Within DFT-PBEsol, HfZnIn2 (P4/mmm) is found to have a unit cell volume (4 atoms) of 77.21 Å³.
hcp In (P6₃/mmc) was studied in MACE-MPA-0 (machine-learned potential), where its cell volume equals 54.78 Å³, its number of atoms in the cell equals 2 and its volume per atom equals 27.39 Å³.
Within r2SCAN+U, FeScTaO₅ (P-1) is found to have a unit cell volume (Z = 2) of 189.9 Å³ and a volume per atom of 11.87 Å³.
Li₂BC (P-6m2) was studied in DFT (r2SCAN), where its volume of the unit cell (4 atoms) equals 40.44 Å³.
La4Ag2N (C2/m) was studied in DFT (r2SCAN), where its volume of the conventional unit cell equals 378.7 Å³ and its number of formula units Z equals 2.
Within DFT (r2SCAN), stannite Cu2CdSiTe4 (I-42m) is found to have a volume of the unit cell of 448.2 Å³, a number of formula units Z of 2 and a volume per atom of 28.01 Å³.
Within HSE12, Sc₃AuIn₂ (P4/mmm) is found to have a unit cell volume (6 atoms) of 128.9 Å³.
Within hybrid DFT (HSE06), HgZn₂S₂Te (P3m1) is found to have a unit cell volume of 296.7 Å³ and a number of formula units Z of 2.
α-CdP₂ was studied in hybrid DFT (HSE06), where its volume of the unit cell (Z = 4) equals 281.8 Å³.
CaB₂C₂ (Pnnm) was studied in DFT (r2SCAN), where its conventional cell volume (Z = 2) equals 109.7 Å³.
Ho2PSe (Pmmn) was studied in DFT (r2SCAN), where its cell volume (8 atoms) equals 182.5 Å³.
LuNiP (P6₃/mmc) was studied in DFT (r2SCAN), where its cell volume equals 190.4 Å³ and its number of formula units Z equals 4.